C6H12N6O8Pt (space group #14); r2SCAN+rVV10; 2p orbital population per N atom (occupied states): 3.8; DOS-weighted average of E − E_VBM over occupied N 2p states: -6.29 eV; 1s orbital population per H atom (occupied states): 0.4; DOS-weighted average of E − E_VBM over occupied H 1s states: -8.71 eV
Ba2Zn3Sb2O2 (space group I4/mmm); r²SCAN; 5p orbital population per Ba atom (occupied states): 5.9; occupied Ba 5p band centre relative to EF: -13.18 eV; 3d orbital population per Zn atom (occupied states): 10; occupied Zn 3d band centre relative to EF: -7.60 eV; 5s orbital population per Sb atom (occupied states): 1.8; occupied Sb 5s band centre relative to EF: -9.47 eV